Formula & Symmetry & Theory & Remark & Result \\
\hline
monoclinic ordered KCl0.5Br0.5 & Cm & r2SCAN & - & unit cell volume (32 atoms) 1073 Å³ \\
Nb5MoSn2 & P-4m2 & r2SCAN & - & conventional cell volume 145.9 Å³; number of formula units Z 1 \\
hexagonal Zr4GaC2S & P-6m2 & r2SCAN & - & volume of the conventional unit cell 130.2 Å³; number of atoms in the cell 8 \\
γ-GeTe & Pnma & LDA & doubtful & volume of the conventional unit cell 199.6 Å³; number of formula units Z 4 \\
rhombohedral ZrMnZnCu3 & R3m & r2SCAN & - & unit cell volume (hexagonal axes, Z = 3) 254.6 Å³ \\
monoclinic Pt3Ni4Sn & C2/m & PET-OMat-S (machine-learned potential) & - & unit-cell volume (Z = 2) 220.1 Å³ \\
tetragonal BaAu2O4 & I4_1/a & HSE06 & - & cell volume 428.5 Å³; number of atoms in the cell 28; volume per atom 15.30 Å³ \\
K2CdCl4 & C2/m & LDA & doubtful: it relaxed to a cell whose proportions differ from the given one's by over 8% & cell volume V (Z = 2) 346.3 Å³ \\
B2 MnZn & Pm-3m & PBEsol & - & unit cell volume (Z = 1) 25.90 Å³; volume per atom 12.95 Å³ \\
monoclinic BeZn3Se2STe & Cm & PET-MAD-S 1.6 (machine-learned potential) & - & conventional cell volume (16 atoms) 349.1 Å³; volume per atom 21.82 Å³ \\
ZrGeO4 & Cmmm & PBEsol & - & unit cell volume (12 atoms) 133.3 Å³ \\
monoclinic GaAlAs2 & P2_1/m & PET-MAD-S 1.6+D3(BJ) (machine-learned potential) & - & cell volume V 183.5 Å³; number of formula units Z 2 \\